Calculated properties

a-Al-Si-O (cation ratio Al:Si = 54:46) was studied in r²SCAN+rVV10 (remark: a learned potential made the glass), where its mass per unit volume equals 2.673 g cm⁻³, its Young's modulus (Y) equals 95.444 GPa, its mean number of nearest neighbours around a cation equals 4.203, its average bond length equals 1.722 Å and its formation energy E_f equals -3.049 eV atom⁻¹.